Task: estimate the r2SCAN result for NaPbAs in P6₃mc, hexagonal.
Answer: unit-cell volume 172.4 Å³, number of formula units Z 2 and volume per atom 28.74 Å³